Calculated properties

AuGaSr2N [#123] was studied in PET-OMat-S (machine-learned potential), where its lowest optical phonon frequency at Γ (imaginary shown as negative) equals -83.79 cm-1.
Within HSE06, IrRu3BiTe3Se4 [#146] is found to have a calculated electronic band gap of 0.4 eV.
AlPd2Mg3Y3 [#189] was studied in r2SCAN, where its average volume of yttrium atoms by Bader partitioning equals 17.9 Å³, its average volume of magnesium atoms by Bader partitioning equals 8.4 Å³, its average volume of palladium atoms by Bader partitioning equals 38.7 Å³ and its average volume of aluminum atoms by Bader partitioning equals 45.0 Å³.
CuScSeS [P3m1] was studied in r2SCAN, where its magnetization M equals 0.0 μB per atom.
Within r2SCAN, Chevrel phase Mo6HoSe8 is found to have a reflection dip wavelength λ_dip of 400 nm and a R at the reflectance dip of 41 %.
PtK3HS2O6Cl2 [#36] was studied in r2SCAN, where its average volume of potassium atoms by Bader partitioning equals 20.7 Å³, its average volume of platinum atoms by Bader partitioning equals 24.2 Å³, its average volume of hydrogen atoms by Bader partitioning equals 1.1 Å³, its average volume of sulfur atoms by Bader partitioning equals 6.5 Å³, its average volume of chlorine atoms by Bader partitioning equals 33.4 Å³ and its average volume of oxygen atoms by Bader partitioning equals 17.6 Å³.
Within r²SCAN+rVV10, C9H14GdN3O10 [P-1] is found to have an E above hull of 104 meV per atom, a cohesive energy Ec of 4.94 eV per atom and a calculated density of 2.36 g/cc.
Within PBEsol, Cr3Al [Fm-3m] (remark: doubtful) is found to have a lowest optical phonon frequency at Γ (imaginary shown as negative) of 201.2 cm-1.